{"compound": "β-Ga2O3", "space_group": "C2/m", "method": "MACE-MPA-0 (machine-learned potential)", "volume of the conventional unit cell [Å³]": 218.6, "number of atoms in the cell": 20, "volume per atom [Å³]": 10.93}
{"compound": "HgZnSTe", "space_group": "P4̄m2, No. 115", "method": "r2SCAN meta-GGA", "volume of the conventional unit cell [Å³]": 216.3, "number of atoms in the cell": 8}
{"compound": "Y3BO6", "space_group": "Cmc21", "method": "r2SCAN meta-GGA", "volume of the conventional unit cell [Å³]": 486.8, "number of formula units Z": 4, "volume per atom [Å³]": 12.17}
{"compound": "Ir₂CuAl", "space_group": "Fm3̄m, No. 225", "method": "r2SCAN-L", "volume of the conventional unit cell [Å³]": 214.3, "number of atoms in the cell": 16}
{"compound": "Ba₃In₂As₃P", "space_group": "C2, No. 5", "method": "HSE06 hybrid DFT", "volume of the conventional unit cell [Å³]": 1149, "number of formula units Z": 4, "volume per atom [Å³]": 31.92}
{"compound": "rutile SnO₂", "space_group": "P4₂/mnm, No. 136", "method": "PBE+D3(BJ)", "volume of the conventional unit cell (Z = 2) [Å³]": 74.46}
{"compound": "MgNi₂O₅", "space_group": "P1̄, No. 2", "method": "r2SCAN+U", "volume of the conventional unit cell (16 atoms) [Å³]": 156.3}
{"compound": "rock-salt ZrC", "space_group": "Fm3̄m, No. 225", "method": "r2SCAN meta-GGA", "volume of the conventional unit cell (8 atoms) [Å³]": 104.7, "volume per atom [Å³]": 13.09}
{"compound": "LiMgF₃", "space_group": "R3c, No. 161", "method": "HSE06 hybrid DFT", "volume of the conventional unit cell (hexagonal axes, 30 atoms) [Å³]": 300.3}
{"compound": "CrPdAs", "space_group": "P4/nmm", "method": "DFT (PBE)", "volume of the conventional unit cell [Å³]": 94.50, "number of formula units Z": 2}
{"compound": "CsBi₄Te₆", "space_group": "C2/m, No. 12", "method": "r2SCAN meta-GGA", "volume of the conventional unit cell (88 atoms) [Å³]": 3364}
{"compound": "Ge2SeS2", "space_group": "Cc", "method": "MACE-MPA-0 (machine-learned potential)", "volume of the conventional unit cell (20 atoms) [Å³]": 648.6}